Computed values

According to r2SCAN+rVV10, Na3La2ScSe6 [C2/m] has an n-type DOS effective mass of 1.1 m_0, a CB effective density of states at room temperature of 2.9e+19 cm^-3, an energy separation to the next conduction band of 0.23 eV, a hole effective mass m_h* of 1.4 m_0, an effective hole mass for density of states calculations of 4.0 m_0 and an effective density of states at the valence band edge at room temperature of 2e+20 cm^-3.

At the r2SCAN+U level, NaCr(CO3)(SO4) [No. 4] shows an n-type DOS effective mass of 9.1 m_0, a CB effective density of states at room temperature of 6.9e+20 cm^-3, a CB1–CB2 separation within the CBM spin channel of 0.12 eV, a hole effective mass m_h* of 13 m_0, an effective hole mass for density of states calculations of 13 m_0 and an effective density of states at the valence band edge at room temperature of 1.2e+21 cm^-3.

According to r2SCAN+rVV10, H6TeO6 [P21/c] has an n-type DOS effective mass of 0.60 m_0, a CB effective density of states at room temperature of 1.2e+19 cm^-3, an energy separation to the next conduction band of 0.82 eV, a hole effective mass m_h* of 15 m_0, an effective hole mass for density of states calculations of 17 m_0 and an effective density of states at the valence band edge at room temperature of 1.8e+21 cm^-3.

According to r2SCAN+rVV10, Cs4ReO5 (cesium rhenium oxide) [No. 79] has an n-type DOS effective mass of 7.9 m_0, a CB effective density of states at room temperature of 5.5e+20 cm^-3, a CB1–CB2 separation within the CBM spin channel of 0.00 eV, an E_CBM(opposite spin) − E_CBM of 0.15 eV, a hole effective mass m_h* of 7.2 m_0 and an effective hole mass for density of states calculations of 4.4 m_0.

According to r2SCAN+rVV10, FrNa2NbSe4 (francium sodium niobium selenide) [No. 121] has an n-type DOS effective mass of 1.0 m_0, a CB effective density of states at room temperature of 2.7e+19 cm^-3, an energy separation to the next conduction band of 0.18 eV, a hole effective mass m_h* of 2.1 m_0, an effective hole mass for density of states calculations of 5.8 m_0 and an effective density of states at the valence band edge at room temperature of 3.5e+20 cm^-3.

At the DFT (r2SCAN) level, Na3TbEr2S6 (sodium terbium erbium sulfide) [No. 12] shows an n-type DOS effective mass of 1.4 m_0, a CB effective density of states at room temperature of 4.1e+19 cm^-3, an energy separation to the next conduction band of 0.43 eV, a hole effective mass m_h* of 0.99 m_0, an effective hole mass for density of states calculations of 1.9 m_0 and an effective density of states at the valence band edge at room temperature of 6.7e+19 cm^-3.

According to r2SCAN+rVV10, NpBr3Cl [No. 51] has an n-type DOS effective mass of 12 m_0, a CB effective density of states at room temperature of 1e+21 cm^-3, a CB1–CB2 separation within the CBM spin channel of 0.00 eV, a hole effective mass m_h* of 7.9 m_0, an effective hole mass for density of states calculations of 6.3 m_0 and an effective density of states at the valence band edge at room temperature of 4e+20 cm^-3.

At the r2SCAN+U level, Fe15O16 (iron oxide) [No. 12] shows an n-type DOS effective mass of 5.7 m_0, a CB effective density of states at room temperature of 3.4e+20 cm^-3, a CB1–CB2 separation within the CBM spin channel of 0.01 eV, an E_CBM(opposite spin) − E_CBM of 0.25 eV, a hole effective mass m_h* of 14 m_0 and an effective hole mass for density of states calculations of 13 m_0.

At the DFT (r2SCAN) level, Ba3Tc2O7 [I4/mmm] shows an n-type DOS effective mass of 1.6 m_0, a CB effective density of states at room temperature of 5.1e+19 cm^-3, a CB1–CB2 separation within the CBM spin channel of 0.00 eV, a hole effective mass m_h* of 2.6 m_0, an effective hole mass for density of states calculations of 6.8 m_0 and an effective density of states at the valence band edge at room temperature of 4.4e+20 cm^-3.

According to r2SCAN+rVV10, BaUHfS6 (barium uranium hafnium sulfide) [No. 163] has an n-type DOS effective mass of 22 m_0, a CB effective density of states at room temperature of 2.6e+21 cm^-3, an energy separation to the next conduction band of 0.00 eV, a hole effective mass m_h* of 1.6 m_0, an effective hole mass for density of states calculations of 2.0 m_0 and an effective density of states at the valence band edge at room temperature of 7.2e+19 cm^-3.

According to DFT (r2SCAN), CaGdCuSe2S [No. 63] has an n-type DOS effective mass of 0.98 m_0, a CB effective density of states at room temperature of 2.4e+19 cm^-3, a CB1–CB2 separation within the CBM spin channel of 0.45 eV, a hole effective mass m_h* of 1.1 m_0, an effective hole mass for density of states calculations of 1.1 m_0 and an effective density of states at the valence band edge at room temperature of 3e+19 cm^-3.

According to r2SCAN+rVV10, C13H13F2IN2 [P-1] has an n-type DOS effective mass of 7.1 m_0, a CB effective density of states at room temperature of 4.8e+20 cm^-3, an energy separation to the next conduction band of 0.12 eV, a hole effective mass m_h* of 20 m_0, an effective hole mass for density of states calculations of 11 m_0 and an effective density of states at the valence band edge at room temperature of 8.9e+20 cm^-3.

At the r2SCAN+U level, SrNi2V2O8 (strontium nickel vanadium oxide) [No. 148] shows an n-type DOS effective mass of 14 m_0, a CB effective density of states at room temperature of 1.3e+21 cm^-3, a CB1–CB2 separation within the CBM spin channel of 0.24 eV, a hole effective mass m_h* of 3.5 m_0, an effective hole mass for density of states calculations of 9.1 m_0 and an effective density of states at the valence band edge at room temperature of 6.9e+20 cm^-3.

At the DFT (r2SCAN) level, Na4TlY3O8 [R-3m] shows an n-type DOS effective mass of 0.40 m_0, a CB effective density of states at room temperature of 6.3e+18 cm^-3, an energy separation to the next conduction band of 3.05 eV, a hole effective mass m_h* of 2.4 m_0, an effective hole mass for density of states calculations of 5.9 m_0 and an effective density of states at the valence band edge at room temperature of 3.6e+20 cm^-3.

According to r2SCAN+U, InCrF6 (indium chromium fluoride) [No. 148] has an n-type DOS effective mass of 2.5 m_0, a CB effective density of states at room temperature of 9.7e+19 cm^-3, a CB1–CB2 separation within the CBM spin channel of 0.67 eV, an E_CBM(opposite spin) − E_CBM of 0.75 eV, a hole effective mass m_h* of 9.4 m_0 and an effective hole mass for density of states calculations of 9.4 m_0.

According to DFT (r2SCAN), La4SiO8 [No. 62] has an n-type DOS effective mass of 7.8 m_0, a CB effective density of states at room temperature of 5.5e+20 cm^-3, an energy separation to the next conduction band of 0.00 eV, a hole effective mass m_h* of 2.9 m_0, an effective hole mass for density of states calculations of 7.0 m_0 and an effective density of states at the valence band edge at room temperature of 4.6e+20 cm^-3.

According to DFT (r2SCAN), NaBi3O4I2 [No. 38] has an n-type DOS effective mass of 0.68 m_0, a CB effective density of states at room temperature of 1.4e+19 cm^-3, an energy separation to the next conduction band of 0.33 eV, a hole effective mass m_h* of 1.1 m_0, an effective hole mass for density of states calculations of 2.7 m_0 and an effective density of states at the valence band edge at room temperature of 1.1e+20 cm^-3.

At the DFT (r2SCAN) level, K2SnF4 (potassium tin fluoride) [No. 43] shows an n-type DOS effective mass of 2.1 m_0, a CB effective density of states at room temperature of 7.4e+19 cm^-3, an energy separation to the next conduction band of 0.00 eV, a hole effective mass m_h* of 1.0 m_0, an effective hole mass for density of states calculations of 1.2 m_0 and an effective density of states at the valence band edge at room temperature of 3.3e+19 cm^-3.

According to r2SCAN+rVV10, C7H11MnN5O7 [No. 2] has an n-type DOS effective mass of 14 m_0, a CB effective density of states at room temperature of 1.3e+21 cm^-3, a CB1–CB2 separation within the CBM spin channel of 0.06 eV, an effective hole mass for density of states calculations of 21 m_0, an effective density of states at the valence band edge at room temperature of 2.5e+21 cm^-3 and an E(VB) − E(VB−1) in the spin channel of the valence-band maximum of 0.18 eV.

At the DFT (r2SCAN) level, Ba2Mg2CuP3 (barium magnesium copper phosphide) [No. 194] shows an n-type DOS effective mass of 3.3 m_0, a CB effective density of states at room temperature of 1.5e+20 cm^-3, an energy separation to the next conduction band of 0.00 eV, a hole effective mass m_h* of 0.51 m_0, an effective hole mass for density of states calculations of 1.3 m_0 and an effective density of states at the valence band edge at room temperature of 3.8e+19 cm^-3.

At the DFT (r2SCAN) level, CdNpF6 (cadmium neptunium fluoride) [No. 148] shows an n-type DOS effective mass of 22 m_0, a CB effective density of states at room temperature of 2.5e+21 cm^-3, a CB1–CB2 separation within the CBM spin channel of 0.07 eV, an E_CBM(opposite spin) − E_CBM of 0.27 eV, an E(VB) − E(VB−1) in the spin channel of the valence-band maximum of 0.00 eV and a ΔE to VB top of opposite spin of 2.73 eV.

At the DFT (r2SCAN) level, LaInOSe2 [No. 39] shows an n-type DOS effective mass of 1.5 m_0, a CB effective density of states at room temperature of 4.6e+19 cm^-3, an energy separation to the next conduction band of 0.17 eV, a hole effective mass m_h* of 1.3 m_0, an effective hole mass for density of states calculations of 2.3 m_0 and an effective density of states at the valence band edge at room temperature of 8.9e+19 cm^-3.

According to DFT (r2SCAN), Rb2IF5 [No. 2] has an n-type DOS effective mass of 7.7 m_0, a CB effective density of states at room temperature of 5.4e+20 cm^-3, an energy separation to the next conduction band of 0.26 eV, a hole effective mass m_h* of 8.5 m_0, an effective hole mass for density of states calculations of 8.4 m_0 and an effective density of states at the valence band edge at room temperature of 6.1e+20 cm^-3.

At the r2SCAN+U level, Ra2CmMoO6 [I4/mmm] shows an n-type DOS effective mass of 1.8 m_0, a CB effective density of states at room temperature of 5.9e+19 cm^-3, a CB1–CB2 separation within the CBM spin channel of 0.00 eV, a hole effective mass m_h* of 1.9 m_0, an effective hole mass for density of states calculations of 3.1 m_0 and an effective density of states at the valence band edge at room temperature of 1.4e+20 cm^-3.

According to DFT (r2SCAN), Y3CrSe6 [Pnnm] has an n-type DOS effective mass of 0.28 m_0, a CB effective density of states at room temperature of 3.8e+18 cm^-3, a CB1–CB2 separation within the CBM spin channel of 0.23 eV, an E_CBM(opposite spin) − E_CBM of 0.24 eV, a hole effective mass m_h* of 0.55 m_0 and an effective hole mass for density of states calculations of 0.47 m_0.

According to DFT (r2SCAN), CsPr(SeO4)2 [No. 147] has an n-type DOS effective mass of 0.61 m_0, a CB effective density of states at room temperature of 1.2e+19 cm^-3, an energy separation to the next conduction band of 1.09 eV, a hole effective mass m_h* of 6.2 m_0, an effective hole mass for density of states calculations of 9.9 m_0 and an effective density of states at the valence band edge at room temperature of 7.8e+20 cm^-3.

According to r2SCAN+rVV10, KTlMgBr4 (potassium thallium magnesium bromide) [No. 11] has an n-type DOS effective mass of 0.72 m_0, a CB effective density of states at room temperature of 1.5e+19 cm^-3, an energy separation to the next conduction band of 0.51 eV, a hole effective mass m_h* of 1.7 m_0, an effective hole mass for density of states calculations of 2.4 m_0 and an effective density of states at the valence band edge at room temperature of 9.6e+19 cm^-3.

According to DFT (r2SCAN), RbAg(SO4)2 [C2/m] has an n-type DOS effective mass of 8.7 m_0, a CB effective density of states at room temperature of 6.4e+20 cm^-3, a hole effective mass m_h* of 3.9 m_0, an effective hole mass for density of states calculations of 12 m_0, an effective density of states at the valence band edge at room temperature of 1e+21 cm^-3 and an energy offset between the first and second valence bands of 0.05 eV.

According to DFT (r2SCAN), EuWO4 (europium tungsten oxide) [No. 88] has an n-type DOS effective mass of 1.7 m_0, a CB effective density of states at room temperature of 5.5e+19 cm^-3, a CB1–CB2 separation within the CBM spin channel of 0.11 eV, an E_CBM(opposite spin) − E_CBM of 0.33 eV, a hole effective mass m_h* of 40 m_0 and an effective hole mass for density of states calculations of 27 m_0.

According to r2SCAN+rVV10, Ba3Bi2Se6 (barium bismuth selenide) [No. 12] has an n-type DOS effective mass of 0.89 m_0, a CB effective density of states at room temperature of 2.1e+19 cm^-3, an energy separation to the next conduction band of 0.86 eV, a hole effective mass m_h* of 3.4 m_0, an effective hole mass for density of states calculations of 4.2 m_0 and an effective density of states at the valence band edge at room temperature of 2.2e+20 cm^-3.

At the r2SCAN+rVV10 level, Na2LaPuSe4 (sodium lanthanum plutonium selenide) [No. 10] shows an n-type DOS effective mass of 11 m_0, a CB effective density of states at room temperature of 8.7e+20 cm^-3, a CB1–CB2 separation within the CBM spin channel of 0.03 eV, an effective hole mass for density of states calculations of 19 m_0, an effective density of states at the valence band edge at room temperature of 2.1e+21 cm^-3 and an E(VB) − E(VB−1) in the spin channel of the valence-band maximum of 0.00 eV.

According to r2SCAN+U, RbTi4O8 (rubidium titanium oxide) [No. 8] has an n-type DOS effective mass of 8.4 m_0, a CB effective density of states at room temperature of 6.2e+20 cm^-3, a CB1–CB2 separation within the CBM spin channel of 0.05 eV, a hole effective mass m_h* of 9.3 m_0, an effective hole mass for density of states calculations of 8.0 m_0 and an effective density of states at the valence band edge at room temperature of 5.7e+20 cm^-3.